Nb2Rh3Zn (space group P4/mmm, No. 123)
functional: PBEsol
remark: without LO-TO splitting
highest zone-center phonon frequency: 233 cm-1

La5PtZn4 (space group P4/mmm, No. 123)
functional: r2SCAN
plasma frequency: 3.77 eV
rms Fermi velocity: 4.32 ×10⁵ m/s
resistivity times mean free path: 16.6 ×10⁻¹⁶ Ω m²
lowest plasma frequency: 3.21 eV
highest plasma frequency: 4.03 eV
resistivity times mean free path along best axis: 14.7 ×10⁻¹⁶ Ω m²

ScIr3Al2 (space group P4/mmm)
functional: r2SCAN
mean Bader charge (Sc): 1.60 e
mean Bader charge (Ir): -2.03 e
mean Bader charge (Al): 2.25 e

InPaI6 (space group C2/m, No. 12)
functional: r²SCAN+rVV10
nearest neighbours (Pa–I): 2.93 Å
nearest neighbours (In–I): 3.32 Å